AMSET (r2SCAN's bands fitted to HSE06's, with spin-orbit coupling) gives 2H-MoSeS (temperature: 300, bands: hse06, carriers: holes, doping: 19) a hole POP scattering rate at 300 K (undoped crystal) of 1.8 per ps and a Seebeck coefficient calculated with AMSET at 300 K and a hole concentration of 10¹⁹ cm⁻³ of 312 μV/K.